formula, symmetry, case, theory, range of the O 1s binding energies over the sites in HSE06 [eV]
InWO4, Pnma, element: O, "HSE06, with a core hole", 0.40